Computed values

PbFCl-type BaBrF; r2SCAN+rVV10; rms displacement at 298 K (Ba, c) 0.109 Å; rms displacement at 298 K (Ba, perpendicular to c) 0.095 Å; rms displacement at 298 K (Br, c) 0.120 Å; rms displacement at 298 K (Br, perpendicular to c) 0.117 Å; rms displacement at 298 K (F, c) 0.117 Å; rms displacement at 298 K (F, perpendicular to c) 0.113 Å
Mg2Se3O8 (C2/c); r²SCAN; rms displacement at 298 K (O, a) 0.108 Å; rms displacement at 298 K (O, b) 0.109 Å; rms displacement at 298 K (O, c) 0.098 Å